| Compound | Space group | Functional | Direction-averaged hole mass m_h (harmonic mean) [m₀] |
|---|---|---|---|
| ordered PbS₀.₂₅Se₀.₅Te₀.₂₅ | Pmm2 | mBJ | 0.194 |
| Ca4BaTe5 | I4/mmm | r2SCAN | 0.372 |